[r²SCAN] zinc-blende GaP: formation energy from the elements = -0.53 eV atom⁻¹; vs experiment: formation enthalpy -24 kcal/mol (298 K)